Simulation summary

formula, symmetry, theory, width of the fully spin-polarized energy window below the VBM [eV], opposite-spin conduction band edge above the CBM [eV]
KCuUSe3, Cmcm, r2SCAN+rVV10, 0.59, 1.00
Rb2Fe2Br7, P1, r2SCAN+U+rVV10, 0.52, 1.88
Rb3Y2NpTe6, C2/m, r2SCAN+rVV10, 0.64, 0.15
Cs2KMn(CN)6, P2_1/c, r2SCAN meta-GGA, 1.12, 2.50
Ti5O8, P1, r2SCAN+U, 0.22, 0.12
LiMgCrF6, P-31c, r2SCAN+U, 2.03, 0.79
Y2NiMnO6, P21/c, r2SCAN+U, 0.42, 0.82
CaCrP4O12, C2/c, r2SCAN+U, 3.44, 1.04